First-principles data

formula & symmetry & system & method & remark & result \\
\hline
Cu6GaSb & Pmm2 & under 15 GPa pressure & DFT-LDA & - & N(E) within ~0.2 eV of EF 0.250 states/eV per atom \\
HfTaW2C4 & C2/m & +0.8% biaxial strain in the (001) plane & r2SCAN meta-GGA & - & N(E) within ~0.2 eV of EF 0.209 states/eV per atom; strain energy Es 3.092 meV per atom; average in-plane stress (σxx + σyy)/2 (tensile > 0) 5.701 GPa \\
Nb2Cr3Mo & R-3m & biaxially strained by +0.5% in the (0001) plane & r2SCAN meta-GGA & - & N(E) within ~0.2 eV of EF 1.078 states/eV per atom; strain energy Es 0.778 meV per atom; average in-plane stress (σxx + σyy)/2 (tensile > 0) 1.403 GPa \\
NbMoSe4 & Cmm2 & - & DFT-LDA & - & N(E) within ~0.2 eV of EF 0.615 states/eV per atom \\
Fe3Co2Al3 & R3m & - & DFT (PBEsol) & - & N(E) within ~0.2 eV of EF 0.704 states/eV per atom; spin polarisation near the Fermi level 30.02 %; maximum local spin moment 2.400 μB \\
WCo3 & I4/mmm & (100) surface, 7.1 Å film & DFT (PBEsol) & - & N(E) within ~0.2 eV of EF 1.256 states/eV per atom; spin polarisation near the Fermi level -23.55 %; maximum local spin moment 1.180 μB \\
MnFe3PtNi & Pmm2 & under 7.5 GPa pressure & DFT (PBEsol) & doubtful & N(E) within ~0.2 eV of EF 0.974 states/eV per atom; spin polarisation near the Fermi level -11.14 %; maximum local spin moment 2.541 μB \\
W4Rh & I4/m & - & r2SCAN+SOC & - & N(E) within ~0.2 eV of EF 0.989 states/eV per atom \\
cadmium nitride & P-3m1 & at the lattice parameters of Ca3N2 & r2SCAN+D3(BJ) & - & N(E) within ~0.2 eV of EF 0.097 states/eV per atom \\
ScZrZn & P4/nmm & - & r2SCAN+D3(BJ)-ATM & - & N(E) within ~0.2 eV of EF 0.889 states/eV per atom \\
Sn2C5Si & Pmm2 & - & r2SCAN meta-GGA & - & N(E) within ~0.2 eV of EF 0.227 states/eV per atom \\
TlIrCrO6 & P312 & - & rSCAN & doubtful & N(E) within ~0.2 eV of EF 0.317 states/eV per atom; maximum local spin moment 2.339 μB \\
WIrCo2 & Cmcm & biaxially strained by +1.6% in the (010) plane, cell otherwise fixed & r2SCAN meta-GGA & - & N(E) within ~0.2 eV of EF 0.479 states/eV per atom; spin polarisation near the Fermi level 15.46 %; maximum local spin moment 1.067 μB \\
Nb2CoSb & P21/m & - & r2SCAN meta-GGA & - & N(E) within ~0.2 eV of EF 0.597 states/eV per atom; spin polarisation near the Fermi level -3.10 %; polycrystalline shear modulus in the Voigt-Reuss-Hill approximation 69.17 GPa; isotropic Young's modulus in the Voigt–Reuss–Hill (VRH) scheme 179.6 GPa; maximum local spin moment 1.238 μB; ν (Hill average) 0.298 \\
Nb2WMo4 & Fmm2 & (100) surface, 7.9 Å film & r2SCAN meta-GGA & - & N(E) within ~0.2 eV of EF 0.839 states/eV per atom \\
Zn2GaAl2 & P-3m1 & - & r2SCAN meta-GGA & - & N(E) within ~0.2 eV of EF 0.357 states/eV per atom; orientationally averaged unscreened plasma frequency 9.406 eV; in-plane Drude plasma frequency 8.613 eV; c-axis unscreened plasma energy 10.82 eV; directionally averaged resistivity–mean free path product 7.533 10⁻¹⁶ Ω m²; ρλ perpendicular to the c-axis 8.629 10⁻¹⁶ Ω m² \\
VNi & P4/mmm & +1% strain along the [001] axis, no transverse cell relaxation & TM & - & N(E) within ~0.2 eV of EF 0.909 states/eV per atom; Fermi velocity averaged over the Fermi surface 3.618 10⁵ m/s; strain energy Es 1.118 meV per atom; uniaxial stress (tension positive) 3.732 GPa \\
Ti3ZnAl & Cmcm & (010)-oriented surface, 10.3 Å slab & DFT (PBEsol) & - & N(E) within ~0.2 eV of EF 1.526 states/eV per atom \\
La4GeSb & - & slab cut parallel to the (001) plane, thickness ≈ 9 Å, indices referred to the ordered cell, As substituted for the outermost Sb & DFT-LDA & - & N(E) within ~0.2 eV of EF 1.553 states/eV per atom \\
PtAg3 & Pm-3m & biaxially strained by +2% in the (111) plane & DFT-LDA & - & N(E) within ~0.2 eV of EF 0.303 states/eV per atom; strain energy Es 8.861 meV per atom; average in-plane stress (σxx + σyy)/2 (tensile > 0) 4.589 GPa \\
Mn2Pt5Co & P3m1 & - & MVS & - & N(E) within ~0.2 eV of EF 0.676 states/eV per atom; spin polarisation near the Fermi level -38.81 %; maximum local spin moment 4.026 μB \\
TiSnS3Se & Pm & under 8 GPa pressure & HSE06+D3(BJ) & - & N(E) within ~0.2 eV of EF 0.072 states/eV per atom \\
Ca3MgCu2 & P4/mmm & biaxially strained by +0.5% in the (100) plane & r2SCAN meta-GGA & - & N(E) within ~0.2 eV of EF 0.790 states/eV per atom \\
NbRu2Al & Fm-3m & - & MS0 & - & N(E) within ~0.2 eV of EF 0.036 states/eV per atom \\
BaAuNiGa & R3m & - & GAM & - & N(E) within ~0.2 eV of EF 0.779 states/eV per atom; Fermi velocity averaged over the Fermi surface 3.854 10⁵ m/s \\
Al2B3As3Sb2 & Imm2 & (010)-oriented surface, 3.7 Å slab & HLE17 & doubtful: the cells may differ in a second way, such as a distortion that only some of them made, so their differences needn't come from the stated change & N(E) within ~0.2 eV of EF 0.384 states/eV per atom \\
CaLaSi2 & Cmcm & (001)-oriented surface, 6.6 Å slab & r2SCAN meta-GGA & - & N(E) within ~0.2 eV of EF 0.387 states/eV per atom \\
La2Cu2O5 & Pbam & (010)-oriented surface, 15.6 Å slab & DFT-LDA & - & N(E) within ~0.2 eV of EF 0.316 states/eV per atom \\
Hf2Zr3C2N3 & I4/mmm & (110)-oriented surface, 6.9 Å slab & HSE12s & - & N(E) within ~0.2 eV of EF 0.183 states/eV per atom \\
Hf4PtPd & P4/mmm & - & rev-vdW-DF2 & - & N(E) within ~0.2 eV of EF 0.551 states/eV per atom \\
V2GaB & P63/mmc & - & DFT-LDA & - & N(E) within ~0.2 eV of EF 0.367 states/eV per atom \\
GaIn3As4 & P2/m & under 6 GPa pressure & r2SCAN+SOC & - & N(E) within ~0.2 eV of EF 0.328 states/eV per atom \\